PET-OMAD-S (machine-learned potential) gives SbInSe3 in P21/m, monoclinic a volume of the conventional unit cell (10 atoms) of 264.1 Å³ and a volume per atom of 26.41 Å³. DFT-r2SCAN predicts that C40 MoSi2 has a cell volume V (9 atoms) of 119.7 Å³. rigid-ion Morse (force field) gives ZnMgO2 in Pm, monoclinic a volume of the conventional unit cell of 189.6 Å³, a number of atoms in the cell of 16 and a volume per atom of 11.85 Å³. DFT-r2SCAN gives Ga2InSr4 in R-3m, rhombohedral a cell volume V (hexagonal axes, 21 atoms) of 730.8 Å³. DFT-r2SCAN predicts that MnNbB4 in Pbam, orthorhombic has a volume of the conventional unit cell (Z = 4) of 203.8 Å³ and a volume per atom of 8.490 Å³. TM gives PtRbO6I in P312, trigonal a volume of the conventional unit cell of 148.6 Å³ and a number of atoms in the cell of 9. DFT-PBEsol predicts that Sn6In3AgAu2 in Cm, monoclinic has a unit cell volume (24 atoms) of 574.7 Å³. PET-OMat-S (machine-learned potential) predicts that Cu2LuMg in Fm-3m, cubic has a cell volume (16 atoms) of 279.6 Å³.